r2SCAN+rVV10 run on orthorhombic K2CsTeCl in Cmcm finished: number of electrons in occupied 5p states per Te atom = 5.4, DOS-weighted average of E − E_VBM over occupied Te 5p states = -0.54 eV, number of electrons in occupied 3p states per Cl atom = 5.8, DOS-weighted average of E − E_VBM over occupied Cl 3p states = -3.17 eV
r2SCAN+U run on trigonal Fe2BiBa3O9 in P-3m1 finished: number of electrons in occupied 3d states per Fe atom = 5.6, centre of gravity of the occupied Fe 3d states with respect to the Fermi energy = -6.13 eV, number of electrons in occupied 2p states per O atom = 5.2, centre of gravity of the occupied O 2p states with respect to the Fermi energy = -2.37 eV
DFT (r2SCAN) run on tetragonal Ga2Ru2LaC in P4/mmm finished: number of electrons in occupied 4s states per Ga atom = 1.1, centre of gravity of the occupied Ga 4s states with respect to the Fermi energy = -7.31 eV, number of electrons in occupied 4p states per Ga atom = 2.0, centre of gravity of the occupied Ga 4p states with respect to the Fermi energy = -3.27 eV, number of electrons in occupied 2p states per C atom = 3.0, centre of gravity of the occupied C 2p states with respect to the Fermi energy = -5.01 eV
DFT (r2SCAN) run on tetragonal PtFe2 in I41/amd finished: number of electrons in occupied 3d states per Fe atom = 6.6, centre of gravity of the occupied Fe 3d states with respect to the Fermi energy = -3.05 eV, number of electrons in occupied 5d states per Pt atom = 9.1, centre of gravity of the occupied Pt 5d states with respect to the Fermi energy = -3.98 eV
DFT (r2SCAN) run on cubic AuAgZr6 in Pm-3 finished: number of electrons in occupied 4d states per Zr atom = 3.1, centre of gravity of the occupied Zr 4d states with respect to the Fermi energy = -1.22 eV, number of electrons in occupied 4d states per Ag atom = 9.6, centre of gravity of the occupied Ag 4d states with respect to the Fermi energy = -5.13 eV, number of electrons in occupied 5d states per Au atom = 9.4, centre of gravity of the occupied Au 5d states with respect to the Fermi energy = -5.04 eV
DFT (r2SCAN) run on Cu4ZnSi in Cmcm finished: number of electrons in occupied 3d states per Cu atom = 9.7, centre of gravity of the occupied Cu 3d states with respect to the Fermi energy = -3.54 eV, number of electrons in occupied 3d states per Zn atom = 10, centre of gravity of the occupied Zn 3d states with respect to the Fermi energy = -7.34 eV, number of electrons in occupied 3p states per Si atom = 3.4, centre of gravity of the occupied Si 3p states with respect to the Fermi energy = -4.28 eV
DFT (r2SCAN) run on monoclinic SnZnO2 in C2/m finished: number of electrons in occupied 2p states per O atom = 5.2, DOS-weighted average of E − E_VBM over occupied O 2p states = -3.86 eV
DFT (r2SCAN) run on Rb2GaF5 in P4/mmm finished: number of electrons in occupied 4p states per Rb atom = 6.0, DOS-weighted average of E − E_VBM over occupied Rb 4p states = -6.76 eV, number of electrons in occupied 4s states per Ga atom = 0.4, DOS-weighted average of E − E_VBM over occupied Ga 4s states = -4.69 eV, number of electrons in occupied 4p states per Ga atom = 0.6, DOS-weighted average of E − E_VBM over occupied Ga 4p states = -2.91 eV